orthorhombic Sc2Ag2Al (Cmmm) by r2SCAN -> states at the Fermi level 0.68 per eV per atom
monoclinic ZnBeTe2 (Cm), temp. 600 K by r2SCAN+rVV10 -> frequency below which heat is carried in 100 nm grains (50%) 58 cm-1, frequency below which heat is carried in 100 nm grains (90%) 111 cm-1
sinoite (Si2N2O), hydrogen-fluorine pair (H(i)–F(O)) by r2SCAN -> binding energy (positive if they attract) (F_O(+1) + H_i(+1) → F_O–H_i(+2)) -0.91 eV, binding energy (positive if they attract) (F_O(-1) + H_i(-1) → F_O–H_i(-2)) 0.18 eV
cubic Hf6Pd7Al16 (Fm-3m) by r2SCAN -> permittivity at 633 nm (ε1) 9.6, permittivity at 633 nm (ε2) 21